Simulation summary

Q: What does GGA-PBE give for Ru2LaSi2 (space group I4/mmm, tetragonal)?
A: The unit-cell volume (Z = 2) is 179.9 Å³.

Task: estimate the HSE06 hybrid DFT result for LiInAlSi2N5 (space group P21).
Answer: cell volume V 213.6 Å³, number of formula units Z 2 and volume per atom 10.68 Å³

Q: What does GGA-PBE give for Ir5Dy2B2 (space group R-3m, rhombohedral)?
A: The unit cell volume (hexagonal axes, 54 atoms) is 818.1 Å³.

Task: estimate the MACE-MPA-0 (machine-learned potential) result for In3ScY2Se6 (space group C2/m, monoclinic).
Answer: cell volume V (24 atoms) 675.4 Å³

Task: estimate the r2SCAN meta-GGA result for Cr4W (space group I4/m, tetragonal).
Answer: conventional cell volume 133.4 Å³ and number of atoms in the cell 10

Task: estimate the GGA-PBEsol result for HgInF5 (space group Cmcm).
Answer: unit cell volume 408.5 Å³, number of formula units Z 4 and volume per atom 14.59 Å³

Task: estimate the MACE-MPA-0+D3(BJ) (machine-learned potential) result for ZrO2 (space group P42/nmc).
Answer: unit cell volume (Z = 2) 69.18 Å³

Task: estimate the HSE06 hybrid DFT result for AuCa2O2Br (space group R-3m, rhombohedral).
Answer: unit cell volume (hexagonal axes, Z = 3) 360.4 Å³ and volume per atom 20.02 Å³

Q: What does r2SCAN meta-GGA give for Sn4AuNi2 (space group R-3m, rhombohedral)?
A: The unit-cell volume (hexagonal axes) is 414.5 Å³ and the number of atoms in the cell is 21.

Q: What does GGA-PBE give for MoSiC2 (space group P-4m2)?
A: The volume of the unit cell is 47.48 Å³ and the number of formula units Z is 1.

Task: estimate the HSE06 hybrid DFT result for WHf3Ti2C3 (space group P3m1, trigonal).
Answer: unit cell volume (Z = 1) 131.0 Å³

Q: What does r2SCAN meta-GGA give for cubic germanium monotelluride (space group Fm-3m, cubic)?
A: The unit-cell volume is 213.0 Å³ and the number of atoms in the cell is 8.

Q: What does HSE06 hybrid DFT give for Mo2AgAlO8 (space group P-3m1, trigonal)?
A: The conventional cell volume (Z = 1) is 173.4 Å³.

Task: estimate the DFT-LDA result for zinc-blende cadmium(II) telluride.
Answer: volume of the conventional unit cell 265.3 Å³ and number of formula units Z 4

Task: estimate the r²SCAN+rVV10 result for In2CuSnNi2 (space group P-6m2, hexagonal).
Answer: cell volume (Z = 1) 101.5 Å³

Q: What does r2SCAN meta-GGA give for K2SrOs2O7 (space group I4/mmm)?
A: The volume of the unit cell (24 atoms) is 325.7 Å³ and the volume per atom is 13.57 Å³.